First-principles data

formula	symmetry	method	plasma frequency [eV]	RMS Fermi velocity [×10⁵ m/s]	resistivity–mean free path product (ρλ) [×10⁻¹⁶ Ω m²]	lowest plasma frequency ω<sub>p</sub> [eV]	max. plasma freq. [eV]	resistivity–mean free path product along the best axis [×10⁻¹⁶ Ω m²]
Ti5As3N	P63/mcm	r2SCAN meta-GGA	2.27	1.93	20.2	1.87	2.91	13.7
Zr2IrCu	Pmc21	r2SCAN meta-GGA	2.89	2.94	18.7	2.18	3.46	13.8
Ag<sub>3</sub>Br<sub>2</sub>F<sub>6</sub>Ge	C2/m	r2SCAN meta-GGA	1.33	1.66	49.4	0.93	1.66	33.3
PdSi<sub>2</sub>Sr<sub>2</sub>	C2/m	r2SCAN meta-GGA	2.65	3.42	27.0	1.05	3.26	18.9
K<sub>2</sub>MnTe<sub>6</sub>U<sub>2</sub>	C2/m	r2SCAN+rVV10	0.26	0.91	735	0.02	0.33	461
AuCaPtSr	Amm2	r2SCAN meta-GGA	4.12	6.63	20.7	3.31	4.78	16.4
La<sub>2</sub>Pd<sub>2</sub>Pt	Immm	r2SCAN meta-GGA	3.95	5.13	16.9	3.56	4.18	14.5
In<sub>6</sub>Ni<sub>3</sub>Pr	Pmmn	r2SCAN meta-GGA	3.73	5.02	18.4	2.65	4.65	11.9